NaAuO [I4/mmm] / HSE06 / calculated VBM–CBM gap 2.08 eV
Sc4AuGeO [Cmcm] / r²SCAN / plasma energy ħω_p 1.84 eV / root-mean-square Fermi velocity 2.09 ×10⁵ m/s / ρλ 36.0 ×10⁻¹⁶ Ω m² / smallest principal plasma frequency 1.22 eV / ħω_p (max) 2.24 eV / resistivity × MFP along the best axis 27.1 ×10⁻¹⁶ Ω m²